Calculated properties

## AgCd2CoF8 [Cmmm, No. 65]
r2SCAN+U results
energy above the convex hull: 40 meV atom⁻¹
total DOS at the Fermi energy: 0.10 per eV per atom
bare Sommerfeld coefficient: 2.9 mJ/(mol K²)
density ρ: 5.32 g/cc

## La3RuAu2 [Cmmm, No. 65]
DFT (r2SCAN) results
energy above the convex hull: 73 meV atom⁻¹
cohesive energy (E_coh): 4.77 eV per atom
total DOS at the Fermi energy: 0.66 per eV per atom
bare Sommerfeld coefficient: 9.36 mJ/(mol K²)
density ρ: 9.94 g/cc
ΔH_f (incl. SOC): -0.626 eV per atom